Formula, Space group, Case, expt., Functional, Result
Rb2Y2Te3Se, P3m1, -, -, r²SCAN+rVV10, m* of holes parallel to the (001) plane 0.41 m₀
MnIr5, Cm, -, -, DFT-r2SCAN, bulk modulus B0 307 GPa
MnFeO₃, "C2/m, #12", -, "MnFeO3 (bixbyite, Ia-3): density = 5.032 g/cm³ (X-ray)", r²SCAN+U, density ρ 4.67 g cm⁻³; E_compound − E_competing phases 59 meV/atom
ordered Sc₀.₂Al₀.₈N, "Immm, #71", ε_biax = -2.4% in the (001) plane, -, DFT-PBEsol, direction-averaged hole mass mh (harmonic mean) 0.516 m₀; median photon energy hν for optical transitions 8.331 eV; avg. in-plane stress (+ = tension) -15.67 GPa
Ba2CoIr, R3m, -, -, r²SCAN+rVV10, ρ × λ (worst axis) 58.6 ×10⁻¹⁶ Ω m²; current spin polarization 14 %
CsP₅, "Pmc2₁, #26", -, -, r²SCAN+rVV10, formation energy relative to the convex hull 0.0 meV/atom; cohesive energy 3.41 eV atom⁻¹; density ρ 2.98 g cm⁻³
Y2In2Al, C2/m, -, -, DFT-r2SCAN, EFG Vzz (Al) 0.99 ×10²¹ V/m²; asymmetry parameter of the electric field gradient at Al 0.40; abs(CQ) for Al 3.51 MHz; highest Al NQR frequency 1.02 MHz
(113)-oriented Sc₂NiAl₈ surface, "P4/mmm, #123", 2 Al termination above ScAl, -, DFT-r2SCAN, vertical relaxation of surface aluminum (negative towards the centre of the slab) 0.08 Å